Simulation summary

O5Ti3 (No. 12)
functional: r2SCAN+U
shear modulus of elasticity: 58 GPa
Young's modulus (Y): 153 GPa

AlCoGa2 (No. 63)
functional: PBEsol+DMFT at 600 K with a fixed double counting
magnetic-ion contribution to the states at the poorer edge of the DMFT gap (0 if there is no gap or a wide band sets it): 0.00 %

Mn2Pd9Te (No. 123)
functional: r2SCAN
bulk modulus B_0: 156 GPa

Mo2Te3Se (P-6m2)
functional: r2SCAN+rVV10
electron effective mass m*: 0.68 m_0

CGaMoNb (No. 186)
functional: r2SCAN
magnitude of e²qQ/h at the Mo site: 0.319 MHz
highest NQR transition frequency for Mo: 0.096 MHz
V_zz at the Ga nucleus: -12.4 ×10²¹ V/m²
EFG asymmetry (Ga): 0.00
magnitude of e²qQ/h at the Ga site: 51.5 MHz
highest NQR transition frequency for Ga: 25.7 MHz

As2Ga2Sr (No. 10), H in an interstitial position
functional: the study of a defect in DD-RSH-CAM (with r2SCAN's lattice and size correction)
E_C − E_D (DD-RSH-CAM): 0.54 eV
defect acceptor level above the VBM (DD-RSH-CAM): 0.36 eV
deepest defect level from the nearest band edge (DD-RSH-CAM): 0.36 eV

B4Mo3O12Sr (No. 1)
functional: r2SCAN+U
Mo 4d orbital occupancy per atom: 3.9
mean energy of the filled molybdenum 4d states measured from the valence band edge: -3.02 eV
B 2p orbital occupancy per atom: 1.0
mean energy of the filled boron 2p states measured from the valence band edge: -5.89 eV
O 2p orbital occupancy per atom: 5.0
mean energy of the filled oxygen 2p states measured from the valence band edge: -4.33 eV

S3Sb3Se (No. 2)
functional: HSE06+SOC
undoped σ/τ along the least conducting axis at room temperature: 11 ×10¹⁸ per Ω m s
undoped σ/τ along the least conducting axis at 600 K: 11 ×10¹⁸ per Ω m s
undoped σ/τ along the least conducting axis at 900 K: 11 ×10¹⁸ per Ω m s

ZnSiN2 (R3m), at 3 GPa
functional: PET-OMat-S (machine-learned potential)
average lattice thermal conductivity at room temperature: 46.34 W/(m K)
κ_L perpendicular to c at room temperature: 50.38 W/(m K)
c-axis component of the lattice thermal conductivity tensor at room temperature: 38.25 W/(m K)
isotopically pure lattice thermal conductivity κ_pure at room temperature, averaged over x, y and z: 52.61 W/(m K)

CrGeTi (No. 189)
functional: r2SCAN
remark: metallic, and in good metals electrons carry most of the heat
Pugh ratio (K/G): 1.37
v_l: 6.12 km s⁻¹
shear-wave speed c_s: 3.72 km s⁻¹
average elastic wave velocity v_m: 4.11 km s⁻¹
Debye temperature (Θ_D): 495 K
minimum lattice thermal conductivity: 1.2 W/(m K)

ThSe(100) on ScAlO3(100)
functional: r2SCAN+rVV10
shortest nearest-neighbor distance across the interface: 2.25 Å
dipole-induced potential shift at the interface: -0.51 eV

CoO9Ru2Sr3 (No. 164)
functional: r2SCAN+U
Co 3d orbital occupancy per atom: 7.1
mean energy of the filled cobalt 3d states measured from the valence band edge: -3.16 eV
Ru 4d orbital occupancy per atom: 5.6
mean energy of the filled ruthenium 4d states measured from the valence band edge: -4.53 eV
O 2p orbital occupancy per atom: 5.1
mean energy of the filled oxygen 2p states measured from the valence band edge: -3.20 eV